{"compound": "Cu8O8(NO3)", "space_group": "Fmm2, no. 42", "method": "r²SCAN", "ρλ along the worst axis [×10⁻¹⁶ Ω m²]": 141, "spin polarization P of the electric current [%]": 100}
{"compound": "Cu2BeSiSe4", "space_group": "I-42m, no. 121", "system": "holes", "method": "HSE06 with spin–orbit coupling", "thermopower at 600 K for a doping level of 1e+18 cm⁻³ [uV/K]": 593, "thermopower at 600 K for a doping level of 1e+19 cm⁻³ [uV/K]": 398, "thermopower at 600 K for a doping level of 1e+20 cm⁻³ [uV/K]": 222, "thermopower at 600 K for a doping level of 1e+21 cm⁻³ [uV/K]": 99}
{"compound": "AsS", "space_group": "Pbcn", "system": "Br on S's site, site 8d at 0.13 0.12 0.45", "method": "r2SCAN+rVV10 with HSE06 band edges", "number of unpaired electrons (q = +1)": 0.00, "number of unpaired electrons (q = 0)": 1, "number of unpaired electrons (q = -1)": 0.00}
{"compound": "Ag-Zn-Ga-Al compound AgZnGaAl2", "space_group": "I4mm, no. 107", "method": "PBEsol+D3", "volume [A^3/atom]": 17.6}
{"compound": "Mg2CoAs2O8", "space_group": "P-1", "method": "PET-OMat-S (machine-learned potential)", "lowest zone-center optical phonon frequency (negative if imaginary) [cm^-1]": 73.80}
{"compound": "BaP3", "space_group": "P21/c", "method": "r2SCAN with spin–orbit coupling", "number density of carriers of each sign without doping at 900 K [per cm³]": 2.5e+16}
{"compound": "Pd3Pt2Au", "space_group": "P4/mmm", "method": "r²SCAN", "size of the spin moment per palladium atom with spin-orbit interaction included [μ_B]": 0.00, "size of the spin moment per platinum atom with spin-orbit interaction included [μ_B]": 0.00, "net spin magnetic moment including spin–orbit interaction [μB per formula unit]": 0.00}
{"compound": "TaN(11-20) [P-6m2] deposited on TiSi(110), lattice match 2", "method": "r2SCAN+rVV10", "work per unit area to separate the interface into two free surfaces [J/m^2]": 3.30, "smallest cross-interface atomic separation [Å]": 1.82, "contact potential difference V_CPD [eV]": 0.290}
{"compound": "Fd-3m Si(100) on Fd-3m Ge(100), fit 2", "experiment": "the interface of Si with Ge: valence band offset 0.74 eV (Ge's edge is the higher, (100) face, pseudomorphic, strained Ge on Si substrate; derived using calculated deformation potentials, core-level photoemission)", "method": "r2SCAN+rVV10", "hole barrier from the film into the substrate [eV]": -0.74}
{"compound": "β-BaV2(P2O7)2", "method": "r2SCAN+U", "magnetic moment per atom [Bohr magnetons per atom]": 0.19}
{"compound": "Cu5Au5In2", "space_group": "C2/m", "method": "r²SCAN", "ρλ along the worst axis [×10⁻¹⁶ Ω m²]": 10.9}
{"compound": "Sr-In compound SrIn3", "space_group": "Pm-3m, no. 221", "method": "GGA-PBEsol", "lowest zone-center optical phonon frequency (negative if imaginary) [cm^-1]": 60.81}
{"compound": "V-Pt-Au compound V4Pt5Au", "space_group": "P4/mmm, no. 123", "method": "r²SCAN", "density of states at the Fermi level with spin-orbit coupling [per eV per atom]": 0.62}
{"compound": "Tb5Si3B", "space_group": "P63/mcm, no. 193", "method": "r²SCAN", "reflectance at 450 nm [%]": 43, "reflectance at 550 nm [%]": 44, "reflectance at 633 nm [%]": 46, "reflectance at 650 nm [%]": 46}
{"compound": "Ag2HgGeTe2S2", "space_group": "C2, no. 5", "system": "point defect H(i), in the growth that favours it most", "method": "r2SCAN+rVV10 with HSE06 band edges", "formation energy (charge +1, Fermi level at VBM) [eV]": 0.57, "formation energy (charge 0, Fermi level at VBM) [eV]": 1.43, "formation energy (charge -1, Fermi level at VBM) [eV]": 2.32}
{"compound": "Mg-Zn-Zr-Bi compound MgZnZr2Bi2", "space_group": "Imma, no. 74", "method": "optPBE-vdW", "volume [A^3/atom]": 24.3}
{"compound": "francium copper fluoride (FrCuF5)", "space_group": "Immm, no. 71", "method": "r²SCAN", "electron effective mass along a [m₀]": 0.28, "electron effective mass me* along the c direction [m₀]": 17, "me*[010] [m₀]": 25}
{"compound": "yttrium aluminum oxide (Y4Al4O11)", "space_group": "P1, no. 1", "system": "holes", "method": "HSE06 with spin–orbit coupling", "thermopower at 900 K for a doping level of 1e+18 cm⁻³ [uV/K]": 669, "thermopower at 900 K for a doping level of 1e+19 cm⁻³ [uV/K]": 471, "thermopower at 900 K for a doping level of 1e+20 cm⁻³ [uV/K]": 273, "thermopower at 900 K for a doping level of 1e+21 cm⁻³ [uV/K]": 87}
{"compound": "CuAsO4", "space_group": "C2/m, no. 12", "system": "point defect Co(Cu)", "method": "r2SCAN+rVV10 with HSE06 band edges", "remark": "further charges may be stable", "emission bandwidth at 300 K for electron capture by a center of charge +1 [eV]": 0.29}
{"compound": "Sc2TeS2", "space_group": "Immm", "system": "interstitial H, in the growth that favours it most", "method": "r2SCAN+rVV10 with HSE06 band edges", "formation energy (charge +1, Fermi level at VBM) [eV]": 0.45, "formation energy (charge -1, Fermi level at VBM) [eV]": 2.89}
{"compound": "sodium copper cobalt fluoride (Na2CuCoF7)", "space_group": "C2/c, no. 15", "method": "r2SCAN+U", "theoretical density [g/cm^3]": 3.70}
{"compound": "C10H12N2", "space_group": "P-1, no. 2", "method": "B1WC", "calculated Eg (direct) [eV]": 4.210}
{"compound": "CuSnSb", "space_group": "F-43m", "system": "(110) surface, 11.4 Å film", "method": "GGA-PBEsol", "E_vac − EF [eV]": 4.34}
{"compound": "hafnium copper silicide (Hf2CuSi4)", "space_group": "Cmcm, no. 63", "method": "r2SCAN+rVV10", "volume [A^3/atom]": 15.4}
{"compound": "titanium ruthenium boride (Ti2RuB2)", "space_group": "P4/mbm, no. 127", "method": "r²SCAN", "Im ε_inter at ħω = 3 eV": 23, "Im ε_inter at ħω = 5 eV": 12}
{"compound": "cerium nickel neptunium oxide (CeNiNpO6)", "space_group": "P-31c, no. 163", "method": "r2SCAN+U", "formation energy relative to the convex hull [meV per atom]": 51, "theoretical density [g/cm^3]": 7.33}
{"compound": "ReWS3Se", "space_group": "P3m1, no. 156", "method": "rVV10", "volume [A^3/atom]": 19.0}
{"compound": "K2B6H6", "space_group": "Fm-3m, no. 225", "method": "r²SCAN", "static k value": 5.1}
{"compound": "Y4MgGa12", "space_group": "Im-3m", "method": "r²SCAN", "distance between nearest gallium atoms [Å]": 2.70, "Mg–Ga nearest-neighbor distance [Å]": 2.75, "Y–Ga nearest-neighbor distance [Å]": 3.08}
{"compound": "YMg2Ga2", "space_group": "I4/mmm", "method": "r²SCAN", "colour parameter L*": 81, "CIELAB a*": 1, "b* value": 9, "metric chroma C*ab": 9}
{"compound": "Rb2Li2CaZnSe4", "space_group": "C222, no. 21", "method": "GGA-PBEsol", "lowest zone-center optical phonon frequency (negative if imaginary) [cm^-1]": 44.73, "direction-averaged optical dielectric constant": 4.536, "long-wavelength index of refraction (isotropic average)": 2.130}
{"compound": "Ru-Pt compound Ru5Pt7", "space_group": "Cm, no. 8", "method": "r²SCAN", "partial DOS of Ru 4d states at EF per eV and Ru atom": 1.10, "partial DOS of Pt 5d states at EF per eV and Pt atom": 0.64}